Computed values

crystal  symmetry  method  remark  result
Cs2Ni4Se3S  #38  GAM  -  unit-cell volume 486.9 Å³; number of atoms in the cell 20
RbIBr  #12  r²SCAN  -  unit-cell volume (12 atoms) 550.0 Å³; volume per atom 45.83 Å³
LaY5Ni4Au4  P1  r²SCAN  -  volume of the unit cell (14 atoms) 300.5 Å³
Lu2TiO5  #12  r²SCAN  -  cell volume V (Z = 4) 395.2 Å³
Zn3Ga4Al2  P3m1  r²SCAN  -  volume of the conventional unit cell (9 atoms) 148.9 Å³; volume per atom 16.54 Å³
Co3Ni4Pd  #10  EAM (force field)  -  volume of the conventional unit cell 92.54 Å³; number of atoms in the cell 8
La5GeTe4  #87  r2SCAN+rVV10  -  unit-cell volume 666.0 Å³; number of formula units Z 2
MgHg5S3Se3  #6  PBE  -  conventional cell volume 344.9 Å³; number of atoms in the cell 12; volume per atom 28.74 Å³
Gd5Si3  #193  PBE  -  cell volume V 408.3 Å³; number of atoms in the cell 16; volume per atom 25.52 Å³
HgZnTe2  #115  Stillinger-Weber (force field)  -  unit cell volume 123.7 Å³; number of atoms in the cell 4; volume per atom 30.92 Å³
La2Co2BC3  #1  MACE-MPA-0 (machine-learned potential)  -  unit cell volume 110.6 Å³; number of atoms in the cell 8
PtAl5  P-3m1  EAM (force field)  doubtful: it relaxed to a cell whose proportions differ from the given one's by over 8%  volume of the unit cell (6 atoms) 95.65 Å³
KCu4In4  I4/m  r²SCAN  -  unit-cell volume 414.4 Å³; number of formula units Z 2; volume per atom 23.02 Å³
AlLuTa2O8  #3  PBE  -  conventional cell volume (12 atoms) 138.3 Å³; volume per atom 11.52 Å³
NbV7B8  #5  HSE06  -  conventional cell volume 292.6 Å³; number of formula units Z 2
InGa5N4  #166  r²SCAN  -  unit-cell volume (hexagonal axes, 30 atoms) 418.2 Å³; volume per atom 13.94 Å³